DFT results

compound; space group; theory; result
orthorhombic CdAl₄As₂S₄; C222, orthorhombic; r2SCAN+rVV10; conventional cell volume (Z = 2) 495.2 Å³
CaPbO2; Pmma; PBEsol; "conventional cell volume 126.8 Å³; number of atoms in the cell 8"